DFT results

PET-OMat-S (machine-learned potential) predicts that Rb2Li2STe (P4mm) has a conventional cell volume of 170.9 Å³ and a number of formula units Z of 1.